DFT results

## Ga2In2Ba (space group I4/mmm)
OFR2 results
conventional cell volume (Z = 2): 250.7 Å³

## Ti12C3ON2 (space group Cmm2)
MACE-MPA-0 (machine-learned potential) results
conventional cell volume: 455.3 Å³
number of formula units Z: 2
volume per atom: 12.65 Å³

## Sb2(SO3)2(SO4) (space group C2/c)
HSEsol results
conventional cell volume: 862.2 Å³
number of formula units Z: 4

## Zn3STe2 (space group Imm2)
DFT (LDA) results
conventional cell volume: 290.0 Å³
number of atoms in the cell: 12
volume per atom: 24.17 Å³

## HgGeSe (space group Pmn21)
DFT-PBEsol results
conventional cell volume: 148.4 Å³
number of atoms in the cell: 6
volume per atom: 24.73 Å³

## 2H-WSe2
vdW-DF-cx results
conventional cell volume: 121.1 Å³
number of atoms in the cell: 6

## GaNi4Zr (space group F-43m)
DFT-HSE06 results
conventional cell volume: 304.7 Å³
number of formula units Z: 4
volume per atom: 12.69 Å³

## La5GeSi2 (space group I4/mcm)
DFT-r2SCAN results
conventional cell volume: 913.0 Å³
number of formula units Z: 4

## BiAsO4 (space group I41/a)
DFT-PBE results
conventional cell volume (Z = 4): 315.9 Å³

## Pt4IrCo (space group Cmmm)
LAK results
remark: doubtful
conventional cell volume: 183.4 Å³
number of formula units Z: 2

## Gd3ONS2 (space group C2/m)
DFT-r2SCAN results
conventional cell volume (Z = 4): 562.5 Å³

## TiHfSi2O8 (space group I-4m2)
DFT-PBEsol results
conventional cell volume: 245.4 Å³
number of atoms in the cell: 24
volume per atom: 10.23 Å³

## Fe2Zn3Ba4Si3O16 (space group P21)
DFT-r2SCAN results
conventional cell volume (56 atoms): 826.6 Å³
volume per atom: 14.76 Å³

## TiW2C2Si (space group Cm)
r2SCAN+D3(BJ) results
conventional cell volume: 143.9 Å³
number of formula units Z: 2

## SrCa4O5 (space group C2/m)
rigid-ion Morse (force field) results
conventional cell volume: 284.7 Å³
number of formula units Z: 2

## TmAu3 (space group Pmmn)
r2SCANh results
conventional cell volume (Z = 2): 152.8 Å³